compound & space group & method & result \\
\hline
CuO14S2Te2Tm2 & P-1 & r²SCAN & net magnetisation without the 4f contribution 0.00 μB per formula unit \\
Sm2MnGa6 & Fm-3m & r²SCAN & net magnetisation without the 4f contribution 2.66 μB per formula unit; magnetization excluding 4f moments 0.18 T; P(E_F) in % without 4f magnetic moments 3 \\